| formula | symmetry | functional | transverse speed of sound in a polycrystal [km/s] | elastic Debye temperature [K] |
|---|---|---|---|---|
| rhombohedral SrCa3Mg6Ga2 | #160 | PET-OMat-S (machine-learned potential) | 2.353 | 261.1 |
| tetragonal Fe2Ni3Ag | #123 | PBEsol | 2.858 | 419.8 |
| triclinic SrCaIn2Al2Te5Se3 | #1 | PET-MAD-S 1.6+D3(BJ) (machine-learned potential) | 1.792 | 188.0 |
| rhombohedral TiPt2Al4 | #166 | PBEsol | 2.869 | 382.1 |